Computed values

With PET-MAD-S 1.6 (machine-learned potential), we obtain for orthorhombic Ti4CS (space group F222) a unit-cell volume (24 atoms) of 364.3 Å³ and a volume per atom of 15.18 Å³.
Calculations on trigonal Mo2Si (space group P-31m) with DFT (r2SCAN) yield a conventional cell volume (9 atoms) of 158.3 Å³.
With PET-OMat-S (machine-learned potential), we obtain for ZrNiGe (space group P4/nmm) a unit cell volume (6 atoms) of 96.11 Å³.
Calculations on monoclinic NiCaSi2 (space group C2/m) with r²SCAN+rVV10 yield a conventional cell volume (8 atoms) of 137.7 Å³.
Calculations on trigonal Rh9TiTa2 (space group P-3m1) with BEEF-vdW yield a unit-cell volume (Z = 1) of 177.1 Å³.
Calculations on tetragonal LaBaN (space group P4/nmm) with DFT (PBEsol) yield a unit cell volume (6 atoms) of 181.0 Å³.
Calculations on Li2UN2 (space group P-3m1) with SevenNet-l3i5 (machine-learned potential) yield a unit cell volume (5 atoms) of 58.44 Å³.
Calculations on rhombohedral Mo2WV2 (space group R-3m) with PET-OMat-S (machine-learned potential) yield a unit cell volume (hexagonal axes, Z = 3) of 222.9 Å³ and a volume per atom of 14.86 Å³.
With MACE-MPA-0 (machine-learned potential), we obtain for monoclinic In4GeO8 (space group C2/m) a unit cell volume (Z = 2) of 367.6 Å³ and a volume per atom of 14.14 Å³.
Calculations on tetragonal Zn3Rh4Ge (space group P4/mmm) with DFT (r2SCAN) yield a conventional cell volume of 106.6 Å³, a number of formula units Z of 1 and a volume per atom of 13.32 Å³.
Calculations on tetragonal GaAsO4 (space group I41md) with DFT (r2SCAN) yield a unit cell volume of 229.0 Å³, a number of atoms in the cell of 24 and a volume per atom of 9.540 Å³.
With DFT (r2SCAN), we obtain for tetragonal Mn2YB2 (space group I4/mmm) a unit cell volume of 124.5 Å³ and a number of formula units Z of 2.
Calculations on trigonal YSc2N3 (space group P-3m1) with DFT (PBE) yield a cell volume V (Z = 2) of 151.0 Å³ and a volume per atom of 12.58 Å³.
With PET-OMat-S (machine-learned potential), we obtain for tetragonal Co12NbTaTi2 (space group I4/mmm) a volume of the conventional unit cell of 375.7 Å³ and a number of formula units Z of 2.
Calculations on AgAl4Si (space group R-3m) with DFT (r2SCAN) yield a unit cell volume (hexagonal axes) of 327.0 Å³ and a number of formula units Z of 3.
Calculations on orthorhombic Hf2ZrSiO8 (space group Pmmm) with AM05 yield a unit cell volume (Z = 1) of 137.9 Å³.
Calculations on Cu4Fe2O5 (space group I-42d) with r²SCAN+U yield a unit-cell volume of 625.7 Å³ and a number of formula units Z of 4.
With DFT (r2SCAN), we obtain for monoclinic ZnSiP (space group C2/m) a volume of the conventional unit cell (Z = 4) of 227.6 Å³ and a volume per atom of 18.97 Å³.
Calculations on tetragonal Ag3Ni12Mn (space group P4/mmm) with PET-OMat-S (machine-learned potential) yield a unit cell volume (16 atoms) of 193.9 Å³.
With MACE-MPA-0 (machine-learned potential), we obtain for tetragonal CuAgLa2Sb4 (space group P-4m2) a unit cell volume of 209.6 Å³ and a number of atoms in the cell of 8.
Calculations on cubic CuRuTaMg (space group F-43m) with DFT (LDA) yield a unit-cell volume of 230.2 Å³ and a number of formula units Z of 4.
With DFT (r2SCAN), we obtain for trigonal Al4Ga2O9 (space group P-3c1) a volume of the conventional unit cell of 266.1 Å³ and a number of atoms in the cell of 30.
With DFT (r2SCAN), we obtain for rhombohedral NiMo2Ta (space group R-3m) a cell volume (hexagonal axes, 12 atoms) of 182.8 Å³.
With r²SCAN+D3(BJ)-ATM, we obtain for trigonal WAl2O6 (space group P-31m) a volume of the unit cell (Z = 1) of 83.30 Å³.